Ni3CoO4 (space group I4/mmm) by a learned potential, Reuss's bound at 300 K, on a structure that the potential relaxed and DFT didn't → Reuss bulk modulus at 300 K by a learned potential 201.0 GPa
Cs2CaCdF6 (space group Fm-3m) by a learned potential, Reuss's bound at 300 K, on a structure that the potential relaxed and DFT didn't → Reuss bulk modulus at 300 K by a learned potential 58.3 GPa